Computed values

formula, symmetry, case, method, result, experiment
rhombohedral Ba3O9Re2, "R-3m, no. 166", -, r2SCAN, compression modulus 111 GPa, -
tetragonal Ga6Y, "P4/nbm, no. 125", -, r2SCAN, principal component of the electric field gradient at the yttrium site -2.23 ×10²¹ V/m²; Y quadrupolar asymmetry parameter ηQ 0.00, -
triclinic AgI2, "P-1, no. 2", -, r2SCAN+rVV10, occupation n_4d per Ag atom 9.9; VBM-referenced center of mass of the occupied Ag 4d partial DOS -3.16 eV; occupation n_5p per I atom 5.2; VBM-referenced center of mass of the occupied I 5p partial DOS -2.29 eV, -
P-6m2 NbN(10-10) on P-3m1 Ba5Nb4O15(0001), -, -, r2SCAN+rVV10, shortest interatomic distance across the interface 3.00 Å; interface dipole 0.645 eV, -
NaFe4N4, P1, -, r2SCAN, compression modulus 99 GPa, -
monoclinic N2O3Zr3, "Cm, no. 8", positive charge carriers (holes), r2SCAN+SOC, "Seebeck coefficient (1e+18 cm⁻³ doping, 900 K) 763 μV/K; Seebeck coefficient (1e+19 cm⁻³ doping, 900 K) 565 μV/K; Seebeck coefficient (1e+20 cm⁻³ doping, 900 K) 366 μV/K; Seebeck coefficient (1e+21 cm⁻³ doping, 900 K) 165 μV/K", -
rhombohedral AgCo3In2Ni2, "R3m, no. 160", on the lattice of Pd3Ni2AgIn2, optB88-vdW, magnetic moment 0.64 μ_B/atom, -
monoclinic GdO3V, "Pc, no. 7", -, r2SCAN, mean-field ordering temperature 302 K; Curie–Weiss θ -55 K; spin-wave bandwidth 106 meV; maximum spin-wave velocity 2.0 km/s; lowest spin-wave speed c_min 1.2 km/s, GdO3V (Pnma): Curie-Weiss temperature -40 K